Simulation summary

## CoNi8 [No. 139], double counting: fixed, bands: r2scan, kelvin: 600
r2SCAN+DMFT at 600 K with a fixed double counting, paramagnetic, with an assumed rate for phonons results
resistivity at 600 K by DMFT: 32 μΩ cm